Calculated properties

| crystal | space group | theory | remark | result |
|---|---|---|---|---|
| Hf₃N₆TiZr₂ | Cm | MACE-MPA-0 (machine-learned potential) | - | unit-cell volume (Z = 2) 277.4 Å³; volume per atom 11.56 Å³ |
| Ga₂O₉V₄ | P3̄c1 | r²SCAN+rVV10 | - | volume of the conventional unit cell (Z = 2) 295.8 Å³ |
| Be₂CaSb₂ | P3̄m1 | PET-OMAD-S (machine-learned potential) | - | conventional cell volume 107.3 Å³; number of formula units Z 1; volume per atom 21.47 Å³ |
| barium monoferrite (BaFe₂S₄) | - | r²SCAN | - | unit cell volume (14 atoms) 321.6 Å³; volume per atom 22.97 Å³ |
| GeO₄Si | Pmmm | GGA-PBEsol | - | conventional cell volume 103.8 Å³; number of formula units Z 2 |
| MgMnSe2 | Cm | GGA-PBE | - | unit cell volume (Z = 6) 632.7 Å³ |
| AuHf₄Zn₃ | Pmm2 | r²SCAN | - | volume of the unit cell 147.9 Å³; number of formula units Z 1; volume per atom 18.49 Å³ |
| MnPSe₃ | R3̄ | PBE+D3 | D3 may have made this false | unit cell volume (hexagonal axes) 664.5 Å³; number of formula units Z 6 |
| Ba₄Te₃ | R3̄m | r²SCAN+rVV10 | - | cell volume (hexagonal axes, Z = 3) 1013 Å³ |
| CuGe₆Te₇ | P1̄ | r²SCAN+rVV10 | - | volume of the conventional unit cell 798.0 Å³; number of formula units Z 2 |
| AuInPd₃Zn₃ | R3m | r²SCAN | - | volume of the conventional unit cell (hexagonal axes, Z = 3) 365.8 Å³ |
| SrCa3Cu4 | P3m1 | MS-PBEl | - | unit cell volume (8 atoms) 226.5 Å³ |
| Ga₆PdY | P4/mmm | r²SCAN | - | unit cell volume 146.3 Å³; number of atoms in the cell 8; volume per atom 18.29 Å³ |
| HfMoN₂ | P3̄m1 | GGA-PBEsol | - | unit-cell volume 42.73 Å³; number of formula units Z 1 |
| Fe₂GaLa | P6₃/mmc | LDA | doubtful | volume of the conventional unit cell (8 atoms) 142.1 Å³ |
| BeGeS₃ | R3m | PBE+D3(BJ) | - | conventional cell volume (hexagonal axes, Z = 3) 278.7 Å³ |
| CoNi₄Si₁₀ | I4/mmm | GFN1-xTB (tight binding) | - | unit cell volume 439.7 Å³; number of formula units Z 2 |
| CsTe₂Y | P3̄m1 | AM05 | - | unit cell volume (4 atoms) 156.0 Å³; volume per atom 38.99 Å³ |
| CuAu-type InMg | - | revTPSS | - | unit cell volume (2 atoms) 44.82 Å³ |
| Al5Bi2AsSe3 | Pmm2 | r²SCAN | - | unit cell volume (11 atoms) 310.1 Å³ |
| RbAu3Te2 | P-3m1 | PET-OMat-S (machine-learned potential) | - | conventional cell volume 222.1 Å³; number of formula units Z 1; volume per atom 37.01 Å³ |
| B₂Fe₄Zr | P4₂/mnm | r²SCAN | - | unit-cell volume 154.3 Å³; number of atoms in the cell 14; volume per atom 11.02 Å³ |
| AgCo₆Nb₃W₃ | Cm | PET-MAD-S 1.6 (machine-learned potential) | - | cell volume V (Z = 2) 352.1 Å³ |
| AuGa₂Ti₂ | P4/mbm | r²SCAN | - | cell volume V 162.8 Å³; number of atoms in the cell 10; volume per atom 16.28 Å³ |